Task: estimate the DFT-r2SCAN result for MgPoO3 in No. 62.
Answer: m_e* 0.66 m_0

Task: estimate the r2SCAN with HSE06 band edges result for the Va_{O} defect in BaV2TeO8 in No. 14 (site multiplicity 4, Wyckoff letter e, coordinates 0.37 0.54 0.95) (remark: further charges may be stable).
Answer: (+/2+) thermodynamic transition level above the valence band edge 2.38 eV and (+/2+) thermodynamic transition level below the conduction band edge 1.50 eV

Task: estimate the DFT-r2SCAN result for Mo12P7 in P-6.
Answer: bare conduction-electron plasma energy E_p 2.48 eV, minimum Drude plasma frequency over polarization directions 1.71 eV, first (lowest) plasmon energy 23.22 eV, solar absorptivity of the opaque material 37 %, luminous transmittance T_lum for a 10 nm thin film 17 % and width of the hyperbolic region 0.00 eV

Task: estimate the DFT-r2SCAN result for Sc5CoAu2 in Pbam.
Answer: number of electrons in occupied 3d states per Sc atom 1.9, occupied Sc 3d band center relative to the Fermi level -1.61 eV, number of electrons in occupied 3d states per Co atom 8.0, occupied Co 3d band center relative to the Fermi level -1.75 eV, number of electrons in occupied 5d states per Au atom 9.5 and occupied Au 5d band center relative to the Fermi level -5.26 eV